CaPt2Y (110) (Fm-3m), slab thickness = 7.3 Å; DFT-PBEsol; mean density of states in a window of roughly ±0.2 eV centred on E_F: 0.507 states/eV per atom
AuBa2IrN (P4/mmm); r2SCAN+rVV10 (remark: metallic, and in good metals electrons carry most of the heat); B/G ratio: 2.18; longitudinal sound velocity: 3.63 km s⁻¹; transverse elastic wave velocity v_t: 1.94 km s⁻¹; average acoustic velocity: 2.16 km s⁻¹; T_Debye: 221 K; κ_L,min: 0.49 W m⁻¹ K⁻¹
NbVCo2Ge2 (Pm); DFT (r2SCAN); E above hull: 15 meV per atom; E_coh: 5.15 eV/atom; D_calc: 7.80 g/cm³
β-Al2O5Ti; HISS; calculated E_gap: 5.56 eV
Br5ClIn6 (Immm); r2SCAN+rVV10 shifted to the HSE06 gap; calculated absorption onset relative to the band gap: 0.02 eV; optical absorption edge at 10 μm⁻¹ (direct transitions only): 2.90 eV; 589 nm absorption coefficient due to k-conserving transitions: 5.7 per μm; η_max of an ideal 0.5 μm thick solar cell (direct transitions only): 31.9 %
Ga2Sc2Te (R-3m); DFT (r2SCAN) (remark: metallic, and in good metals electrons carry most of the heat); electron thermal conductivity k_e at 300 K (WF law): 31 W m⁻¹ K⁻¹; B/G ratio: 1.47; longitudinal sound velocity: 5.10 km s⁻¹; transverse elastic wave velocity v_t: 3.04 km s⁻¹; average acoustic velocity: 3.37 km s⁻¹; T_Debye: 361 K; κ_L,min: 0.81 W m⁻¹ K⁻¹
CdHLaSn (P4/nmm); hybrid DFT (HSE06); calculated E_gap: 0.00 eV
ordered Zr0.75Ti0.25GeO3 (Pm); r2SCANh, of the electrons alone, at long wavelengths; birefringence magnitude: 0.156; real part of the refractive index: 2.168
Al5As4B2Sb3 (R3m); OFR2 (remark: doubtful: it includes the strain energy of another functional's geometry); formation energy per atom: -0.08 eV/atom
LaMg5Sb4 (P-3m1); r2SCAN+rVV10; abs. cross section per particle volume (small sphere in water, 400–700 nm): 5.7 μm²/μm³; abs. cross section per particle volume (small sphere in water, 700–1350 nm): 2.8 μm²/μm³
Hg5MgSeTe5 (Cm), thallium-for-mercury substitution (site 4 of 5), 20% Tl-doped; DFT (r2SCAN); lattice parameter a: 20.14 Å; unit-cell parameter b: 4.631 Å; unit-cell parameter c: 9.333 Å; doped-site bond distance d_avg, averaged over the 4 nearest neighbours: 2.997 Å; per-atom volume change ΔV/V_0: 3.643 %
BiIn6SbTe4 (C2/m); SevenNet-l3i5 (machine-learned potential); lowest q = 0 optical phonon frequency ν_opt (minus sign if imaginary): -28.67 cm⁻¹
Zn2Si2AsP3 (C2), Si vacancy; r2SCAN with HSE06 band edges (remark: further charges may be stable); ε(2+/+) − E_v: 0.33 eV; E_c − ε(2+/+): 1.57 eV; ε(+/0) − E_v: 0.65 eV; E_c − ε(+/0): 1.25 eV; ε(0/3−) − E_v: 1.61 eV; E_c − ε(0/3−): 0.28 eV
Bi2Te3 (C2/m); r2SCAN+rVV10; valence band DOS mass: 0.71 mₑ; effective density of states in the valence band at 300 K: 1.5e+19 cm^-3; energy offset between the first and second valence bands: 0.13 eV
K2CuC2O6 (Fdd2); HISS (remark: doubtful); orientationally averaged effective hole mass (harmonic average): 5.163 mₑ
V2GaC (R3m); DFT (r2SCAN); EFG V_zz (Ga): -12.3 ×10²¹ V/m²; Ga quadrupolar asymmetry parameter η_Q: 0.00; absolute value of eQV_zz/h at the gallium nucleus: 50.7 MHz; highest NQR transition frequency for Ga: 25.4 MHz; EFG V_zz (C): 0.22 ×10²¹ V/m²; C quadrupolar asymmetry parameter η_Q: 0.00